Crystal, Space group, Method, Remark, Zone-center LO phonon frequency [1/cm]
YAG (Y3Al5O12), Ia-3d, HSEsol, the highest of several, 874